Computed values

Ga₃SiCN₃ (Pmn2₁, no. 31)
functional: r²SCAN
net magnetic moment: 0.00 μB per formula unit